Computed values

Compound	Symmetry	Theory	Result
C₂TiZr	#123	r²SCAN	unit cell volume 46.92 Å³; number of formula units Z 1
FeGe₂Zr	#55	r²SCAN	unit cell volume 762.2 Å³; number of atoms in the cell 48
In₂Te₂Zn	#11	PET-OMAD-S (machine-learned potential)	unit cell volume 278.7 Å³; number of formula units Z 2
BaSb	#187	LDA	conventional cell volume (4 atoms) 161.4 Å³
Cr2TiO8	C2/m	r2SCAN+rVV10	cell volume (Z = 2) 286.7 Å³
CdHgS₂	#156	MACE-MPA-0+D3(BJ) (machine-learned potential)	volume of the conventional unit cell (4 atoms) 102.8 Å³; volume per atom 25.71 Å³
Hg₂S₂Te₃Zn₃	#160	PET-OMat-S (machine-learned potential)	unit cell volume (hexagonal axes, 30 atoms) 852.7 Å³
ReS₂Se₂W	#187	rev-vdW-DF2	volume of the conventional unit cell (6 atoms) 116.8 Å³